Crystal, Symmetry, System, Method, Remark, Result, experimental value
fluorite-type strontium chloride, -, +2.4% biaxial strain in the (111) plane, G0W0+BSE, doubtful: the reference from which the result counts may be unsound, binding energy of the lowest direct exciton 0.754 eV, -
SrNiTeO6, "P312, trigonal", -, r2SCAN+U and r2SCAN, -, strongest Raman line 608 cm-1; strongest Raman line percent of area 43; strongest Raman line efficiency 1600 ×10⁻⁹ per cm per sr; total Raman efficiency 3800 ×10⁻⁹ per cm per sr; mean electronic permittivity 4.69, -
MoTe2 on antimonene, -, -, HSE06 with r2SCAN's spin-orbit shift, -, calculated lower sheet's gap 1.466 eV; calculated upper sheet's gap 1.367 eV, -
CsK2Ag3C6, "C2/m, monoclinic", -, MACE-MPA-0 (machine-learned potential), -, lowest optical phonon at the zone centre (negative if imaginary) 14.42 cm⁻¹, -
LiNbO3, C2/c, -, r²SCAN, -, bulk over shear modulus 3.73; longitudinal sound speed 5.07 km/s; transverse sound speed 2.25 km/s; mean sound speed 2.54 km/s; Debye temperature 330 K; minimum lattice thermal conductivity 1.0 W/(m K), "LiNbO3 (R3c): longitudinal speed of sound = 7.4 km/s, transverse speed of sound = 3600 m/s (single crystal, quasi-shear wave, about 5 deg from Z axis in Y-Z plane), Debye temperature = 583 K (4 to 10 K, calorimetric, niobium-rich crystal, heat capacity)"
BaSrAgGe3, "Fmmm, orthorhombic", -, r²SCAN, -, interband ε2 (3 eV) 12; interband ε2 (5 eV) 6.4, -
In2S3, Imm2, -, r2SCAN and r2SCAN+rVV10, signs depend on the cell's orientation, ions' part of the Pockels coefficient (r51) 12.8 pm/V; ions' part of the Pockels coefficient (r13) 0.41 pm/V; ions' part of the Pockels coefficient (r23) -0.64 pm/V; ions' part of the Pockels coefficient (r42) -0.45 pm/V; ions' part of the Pockels coefficient (r33) -0.61 pm/V, -
Zn3SSeTe, "Imm2, orthorhombic", -, HSE, -, calculated widest gap near the Fermi level 2.107 eV; calculated gap between filled and empty levels 2.107 eV, -
Rb2TlNi2F7, "I4/mmm, tetragonal", -, r2SCAN+U, -, distance to the next valence band of its spin 0.00 eV, -
ordered Hf0.4Zr0.6, "C2/c, monoclinic", -, r²SCAN, -, unscreened plasma energy of free electrons 3.57 eV; least unscreened plasma energy over polarisations 3.42 eV; plasmonic quality −ε1/ε2 at 633 nm 0.06; sunlight absorbed by an opaque piece 39 %; daylight through a 10 nm film 16 %, -
Cs2PtGeO4, P42/n, -, HSEsol, -, calculated band gap 0.76 eV, -
Y3GaSe2, "Immm, orthorhombic", at 6 GPa, GGA-PBEsol, -, density of states within about 0.2 eV of the Fermi level 0.223 states/eV per atom, -
Sn(100)/Ag2SO4(011) interface, -, -, r2SCAN+rVV10, this method failed a lab check: work of separation, work of separation 0.91 J/m², -
alpha-lithium aluminum hexahydride, -, -, r2SCAN shifted to the HSE06 gap, -, onset of direct absorption at 1 per μm 4.99 eV; calculated onset above band gap 0.29 eV; onset of direct absorption at 10 per μm 5.34 eV; direct absorption at 589 nm 0.00 per μm; efficiency of an ideal solar cell 0.5 μm thick by direct absorption 0.0 %, -
Sr5Ti2N6, "C2/c, monoclinic", "N-site vacancy, site 8f at 0.06 0.48 0.38", r2SCAN with HSE06 band edges, -, transition level above valence band (+2/+1) 1.18 eV; transition level below conduction band (+2/+1) 1.41 eV; transition level above valence band (+1/0) 2.41 eV; transition level below conduction band (+1/0) 0.18 eV, -
La2O2Cl5, "Cmmm, orthorhombic", -, GGA-PBEsol, -, volume 48.4 Å³/atom, -